Calculated properties

At the GGA-PBEsol level, FeNi<sub>6</sub> (I4/mmm) shows a density of states N(E) averaged over approximately E<sub>F</sub> ± 0.4 eV of 1.324 states/eV per atom, a spin polarization near E<sub>F</sub> of -55.89 % and a largest local spin magnetic moment μ<sub>spin</sub> of 2.552 μB. According to r²SCAN, BaNi<sub>2</sub>In<sub>9</sub> (P6/mmm) has a volume-normalized absorption cross section of a small nanosphere in water (400–700 nm) of 12 μm²/μm³ and a volume-normalized absorption cross section of a small nanosphere in water (700–1350 nm) of 3.0 μm²/μm³. At the r2SCAN+rVV10 with HSE06 band edges level, Sb on Te's site in BaTe3 (P-421m) (site 2c at 0 0.5 0.12, in the growth that favours it most) (remark: further charges may be stable) shows an energy of defect formation with the Fermi level at the gap centre of 0.77 eV. According to DD-RSH-CAM, a Li-for-Be substitution in Cd<sub>2</sub>BeO<sub>3</sub> (Cmc2<sub>1</sub>) (remark: further charges may be stable) has a charge-state transition level (+/-) referenced to the VBM of 1.46 eV and a charge-state transition level (+/-) under the CBM of 1.64 eV. At the DFT-LDA level, a (110) slab of RbIn<sub>4</sub>I<sub>5</sub> (I4/m) (7.7 Å thick film) shows a surface energy per unit area of 0.18 J/m^2. At the r²SCAN level, FeNiPdPt (I-4m2) shows a net spin moment of 1.22 μ_B/atom. According to r2SCAN+rVV10, glassy 73.7GeO<sub>2</sub>-17Nb<sub>2</sub>O<sub>5</sub>-9.4TiO<sub>2</sub> (mol%) (remark: a learned potential made the glass) has a dens. of 3.802 g/cm³, a Young's modulus (Y) of 51.457 GPa, an average cation coordination number of 4.539, an average nearest-neighbor bond length of 1.822 Å and a ΔE<sub>f</sub> of -2.182 eV/atom. According to r²SCAN, HfTi<sub>3</sub>N<sub>4</sub> (Pm-3m) has a volume-normalized absorption cross section of a small nanosphere in water (400–700 nm) of 49 μm²/μm³ and a volume-normalized absorption cross section of a small nanosphere in water (700–1350 nm) of 1.4 μm²/μm³.